DFT results

| Compound | Space group | Theory | Result |
|---|---|---|---|
| monoclinic TiHf$_2$NbC$_4$ | C2/m, No. 12 | r2SCAN meta-GGA | density of states within about 0.2 eV of the Fermi energy 0.210 states/eV per atom |
| tetragonal Pt$_4$Se$_3$Br$_2$ | I$\bar{4}$m2, No. 119 | r2SCAN meta-GGA | calculated band gap 0.53 eV |